{"formula": "Sn4Bi2P", "sg": "No. 166", "xc": "r2SCAN+rVV10", "cell volume (hexagonal axes) [Å³]": 592.6, "number of formula units Z": 3}
{"formula": "AgAu2Al6", "sg": "No. 164", "xc": "r²SCAN", "cell volume (9 atoms) [Å³]": 163.9}
{"formula": "HgF2", "sg": "No. 136", "xc": "HSE", "cell volume [Å³]": 101.1, "number of atoms in the cell": 6, "volume per atom [Å³]": 16.84}
{"formula": "LaY2RhPd2Sn3", "sg": "No. 38", "xc": "LAK", "cell volume (Z = 2) [Å³]": 422.2}
{"formula": "PbSnS2", "sg": "No. 25", "xc": "PW91", "cell volume [Å³]": 105.9, "number of atoms in the cell": 4}
{"formula": "ZrS2", "sg": "No. 166", "xc": "vdW-DF3-opt1", "cell volume (hexagonal axes, Z = 3) [Å³]": 204.7}
{"formula": "Mg6CuIn3", "sg": "P21/m", "xc": "r²SCAN", "cell volume (Z = 2) [Å³]": 440.0, "volume per atom [Å³]": 22.00}
{"formula": "SnGe2O6", "sg": "No. 21", "xc": "GGA-PBEsol", "cell volume (18 atoms) [Å³]": 329.5}
{"formula": "PtAuCuIn", "sg": "No. 119", "xc": "r²SCAN", "cell volume (Z = 2) [Å³]": 128.4, "volume per atom [Å³]": 16.05}
{"formula": "CaCl2", "sg": "No. 225", "xc": "PET-OMAD-S (machine-learned potential)", "cell volume [Å³]": 290.4, "number of formula units Z": 4}
{"formula": "LaPd5Ge2", "sg": "No. 71", "xc": "r²SCAN", "cell volume (Z = 2) [Å³]": 283.2, "volume per atom [Å³]": 17.70}
{"formula": "GeS", "sg": "No. 14", "xc": "r2SCAN+rVV10", "cell volume (16 atoms) [Å³]": 344.0}
{"formula": "Pb5Ge7", "sg": "No. 143", "xc": "LDA", "cell volume [Å³]": 333.0, "number of atoms in the cell": 12, "volume per atom [Å³]": 27.75}
{"formula": "BaMoSbO6", "sg": "No. 149", "xc": "GGA-PBEsol", "cell volume (Z = 1) [Å³]": 139.4}
{"formula": "CdP2", "sg": "I4122", "xc": "PET-MAD-S 1.6 (machine-learned potential)", "cell volume (Z = 4) [Å³]": 271.1}
{"formula": "charge-ordered BaYCo2O5", "xc": "r²SCAN", "cell volume [Å³]": 225.2, "number of formula units Z": 2}
{"formula": "galena (PbS)", "sg": "Fm-3m", "xc": "GGA-PBEsol", "cell volume (8 atoms) [Å³]": 206.2}
{"formula": "MgZn3S4", "sg": "No. 215", "xc": "GGA-PBEsol", "cell volume [Å³]": 159.7, "number of formula units Z": 1}
{"formula": "Y2Ni3Si5", "sg": "No. 72", "xc": "GGA-PBE", "cell volume [Å³]": 602.4, "number of formula units Z": 4}
{"formula": "Cu3SbTe4", "sg": "No. 121", "xc": "r²SCAN", "cell volume [Å³]": 446.4, "number of formula units Z": 2}
{"formula": "Li2Cd3SnP4", "sg": "I-42m", "xc": "r2SCAN+rVV10", "cell volume [Å³]": 426.0, "number of atoms in the cell": 20}
{"formula": "AgHg2InSe4", "sg": "No. 121", "xc": "SOGGA", "cell volume (16 atoms) [Å³]": 444.8, "volume per atom [Å³]": 27.80}
{"formula": "CuO", "sg": "No. 131", "xc": "GGA-PBE", "cell volume [Å³]": 44.74, "number of atoms in the cell": 4, "volume per atom [Å³]": 11.19}
{"formula": "Ru5Ni", "sg": "No. 187", "xc": "GGA-PBEsol", "cell volume (Z = 1) [Å³]": 77.51}